Simulation summary

RbKHgSb (P-6m2)
functional: MS-B86bl
cell volume V (8 atoms): 329.6 Å³

CdGeS3 (R3m)
functional: PBE+D3(BJ)
cell volume V (hexagonal axes): 296.7 Å³
number of formula units Z: 3